First-principles data

Q: What does PBEsol give for NiGaAs [F-43m, #216]?
A: The cell volume V (12 atoms) is 182.6 Å³.

Task: estimate the r2SCAN+rVV10 result for ordered Hg₀.₂₅Zn₀.₇₅O [C2, #5].
Answer: cell volume V 205.8 Å³ and number of atoms in the cell 16